First-principles data

| Formula | Space group | System | Method | Computed E_g [eV] | expt. |
|---|---|---|---|---|---|
| zinc telluride | - | under +3% shear between [001] and [110] | LDA (VWN) | 0.90 | unstrained ZnTe (cubic, F-43m): band gap = 2.26 eV (300 K) |
| Lu₄FeMg₃ | P4/mmm | at the lattice parameters of Lu₄FeZn₃ | DFT-HSE06 | 0.00 | - |